DFT results

[PBEsol] neodymium nickel oxide (Nd2NiO4) in #139: unit-cell volume (14 atoms) = 173.6 Å³